Computed values

compound & space group & theory & specific heat at 300 K [J/(g K)] \\
\hline
HfZrO4 & #4 & DFT (r2SCAN) & 0.343 \\
ThCr2Si2-type BaRh2As2 & - & DFT (r2SCAN) & 0.251 \\